{"compound": "Zr2CoAl8", "space_group": "P4/mmm", "method": "r²SCAN", "E_hull [meV/atom]": 3, "E_coh per atom [eV atom⁻¹]": 4.58, "density of states at the Fermi level [per eV per atom]": 0.27, "γ_band [mJ/(mol K²)]": 7.2, "density ρ [g/cc]": 4.22}